Computed values

Crystal  Space group  System  Functional  Remark  Result
NaCrF6  P-1  -  r²SCAN+U  -  saturation magnetization 0.11 T
C₂H₆N₃O₄PS  Cc  -  r²SCAN+rVV10  -  mh* (4° from a) 6.0 mₑ; effective hole mass parallel to b 20 mₑ; hole mass 4° off the ab-plane normal 31 mₑ
C₁₁H₁₁NO₄  P2₁  -  r²SCAN+rVV10  -  carbon 2p occupation number per atom 2.6; centre of gravity of the occupied C 2p states with respect to the top of the valence band -4.57 eV; hydrogen 1s occupation number per atom 0.7; centre of gravity of the occupied H 1s states with respect to the top of the valence band -5.23 eV; oxygen 2p occupation number per atom 4.4; centre of gravity of the occupied O 2p states with respect to the top of the valence band -3.69 eV
Li3TbBi2  P-3m1  electrons  hybrid DFT (HSE06)  -  maximum power factor per unit relaxation time (PF/τ) for Seebeck magnitudes ≥ 100 μV/K at 300 K 11 ×10¹⁰ W/(m K² s); maximum power factor per unit relaxation time (PF/τ) for Seebeck magnitudes ≥ 100 μV/K at 600 K 43 ×10¹⁰ W/(m K² s)
SrPdAgGe₂  I4̄m2  -  DFT (r2SCAN)  -  Sr 4d partial density of states at the Fermi level per eV per Sr atom 0.43; Pd 4d partial density of states at the Fermi level per eV per Pd atom 0.36; Ag 4d partial density of states at the Fermi level per eV per Ag atom 0.10; Ge 4s partial density of states at the Fermi level per eV per Ge atom 0.049; Ge 4p partial density of states at the Fermi level per eV per Ge atom 0.50
C₁₇H₉Cl₂NO₃Pb  P1̄  -  r²SCAN+rVV10  -  ΔE(VB1–VB2) 0.03 eV
BaFe₂O₄  Cmc2₁  -  r²SCAN+U  -  hydrostatic pressure coefficient of the energy gap -10.3 meV/GPa; calculated slope of Eg versus the natural logarithm of volume 0.74 eV; calculated derivative of the smallest direct gap with respect to ln V 0.98 eV; d ln M/d ln V 0.08; bulk modulus of elasticity 71.5 GPa
LiGaSi₂O₆ clinopyroxene  C2/c  Al at the Si position (Al_{Si})  r²SCAN with HSE06 band edges  The perfect crystal gains by a distortion that a defect or a carrier set off in another calculation, so it is probably unstable at 0 K, and these numbers are for the undistorted form  unpaired-spin count for q = +2 1; unpaired-spin count for q = +1 0.00; unpaired-spin count for q = 0 1; unpaired-spin count for q = -1 0.00
Sc₂ZrO₅  Cmcm  -  DD-RSH-CAM with spin-orbit coupling  -  calculated band-gap energy 7.8 eV
NbRu₅  Cmmm  on the lattice of NbNi5  MACE-MPA-0 (machine-learned potential)  -  lowest optical phonon frequency at Γ (imaginary shown as negative) 180.6 cm^-1
cubic Ge (111) on top of rhombohedral InSe (0001)  -  -  r²SCAN+rVV10  -  W_sep 0.565 J/m²; shortest interatomic distance across the interface 3.40 Å; dipole potential step across the interface 0.0241 eV
antimonene monolayer contacted by Mg (101̄0)  -  -  r²SCAN+rVV10  the sheet didn't stay whole  unrelaxed interfacial cleavage energy 1.063 J/m²; interlayer spacing at the contact 2.298 Å; contact work function 3.754 eV
Mg₅S₄Te  I4̄m2  +2% biaxial strain in the (001) plane, other dimensions held  r²SCAN+D3(BJ)-ATM  without LO-TO splitting  maximum zone-center phonon frequency (no LO-TO splitting) 375 cm^-1
RbU₂O₆  P4mm  -  DFT (r2SCAN)  -  average volume per atom 17 Å^3/atom
Na₂AsInTe₄  P2/m  -  AM05  doubtful: the gap is so narrow that the bands may be crossed or inverted  calculated smallest direct gap 0.279 eV
Ba₈PdN₂  C2/m  -  r²SCAN+rVV10  -  ρ 3.69 g/cc
La₂Cd₄Zn₂GaSn  C222  -  PBEsol+D3(BJ)  -  average DOS within approximately ±0.2 eV of the Fermi level 0.393 states/eV per atom
YCu6In6  Immm  -  DFT (r2SCAN)  -  density of states at the Fermi energy 0.22 per eV per atom
eta-AuSn₄  Ccce  +1.6% uniaxial strain along [100]  DFT-PBEsol  -  lowest optical phonon frequency at Γ (imaginary shown as negative) 29.61 cm^-1
La₃AgZn₃  Imm2  -  DFT (r2SCAN)  -  zinc 3d occupation number per atom 9.9; normalized first moment of the occupied Zn 3d projected density of states about EF -7.26 eV
TiVO₄  C2/m  -  r²SCAN+U  -  maximum phonon frequency 1032 cm^-1; maximum longitudinal phonon frequency at the Gamma point 1032 cm^-1; DOS-weighted average phonon frequency ωav 403 cm^-1; Debye temperature from the first moment of the phonon density of states 773 K; largest gap in the phonon spectrum 52 cm^-1; zero-point energy 74.9 meV/atom
VMo₂NbS₈  Cm  neutral vacancy on the Mo sublattice (v_{Mo}) (site 2 of 2), 24-atom cell, from the pure elements  r²SCAN+D3(BJ)  doubtful: the cell, or its vacuum, may be too small for this result  formation enthalpy 5.1 eV
Sr₃Ag₈In₃  Immm  -  DFT (r2SCAN)  -  ρ × λ (worst axis) 19.4 ×10⁻¹⁶ Ω m²
Ta2O3(SeO3)2  P21/c  -  DFT (r2SCAN)  -  ΔEf -2.0 eV atom⁻¹